DFT results

r2SCAN+U run on Li4PbMnO6 (C2) finished: electron effective mass mn* (density of states) = 4.6 m0, electron effective density of states (Nc) at 300 K = 2.5e+20 per cm³, energy of the next same-spin conduction band above the lowest conduction band = 0.06 eV, mh* = 2.7 m0, density of states effective mass of holes = 4.2 m0, NV (300 K) = 2.2e+20 per cm³
PET-OMat-S+D3(BJ) (machine-learned potential) run on SrCa2N2 (P-3m1) finished: bulk modulus B0 = 69 GPa
r2SCAN run on CsLiEu2O4 (Cmcm) finished: E_form = -2.59 eV/atom
r2SCAN+rVV10 run on NiPtBi6 (C2/m) finished: average Bader charge of Ni = -0.24 e, average Bader charge of Pt = -0.86 e, average Bader charge of Bi = 0.18 e
BEEF-vdW run on MgGa5 (C2/m), (110) face, 7.3 Å film (remark: doubtful: it includes the strain energy of another functional's geometry) finished: surface energy = 0.51 J/m²
r2SCAN run on MnV2Se4 (C2/m) finished: V–Se nearest-neighbor distance = 2.47 Å, Mn–Se nearest-neighbor distance = 2.64 Å
HSE06 run on La4Ga6O15 (Ima2) finished: high-frequency dielectric constant = 3.64, optical refractive index = 1.91, Δn = 0.035, electronic zero-frequency reflectivity R(0) = 0.097, electronic polarizability αe = 37.9 Å³ per formula unit
r2SCAN run on ScPtNS (P4/mmm) finished: density of states within about 0.2 eV of the Fermi energy = 0.221 states/eV per atom, mean Fermi velocity ⟨vF⟩ = 10.54 10⁵ m/s
r2SCAN run on SrZnTi2O6 (C2/c) finished: effective electron mass at 16° to the [10−1] direction = 2.0 m0, effective electron mass at 7° to the [101] direction = 6.0 m0
r2SCAN+rVV10 run on C30H34Co2N4O8 (P-1) finished: Vzz(Co) = -10.7 ×10²¹ V/m², ηQ(Co) = 0.64, magnitude of CQ(Co) = 108 MHz, maximum cobalt nuclear quadrupole resonance (NQR) frequency = 22.2 MHz
r2SCAN run on Zr2NiRuSb2 (I-42d) finished: k²_max (thickness-shear mode) = 0.9 %, maximum clamped-film piezoelectric constant e31,f = 0.46 C/m², energy harvesting figure of merit in the optimum orientation = 0.92 GPa
r2SCAN run on Y6Rh5Zn (Immm) finished: interband contribution to ε2 at 3 eV = 9.2, interband contribution to ε2 at 5 eV = 8.7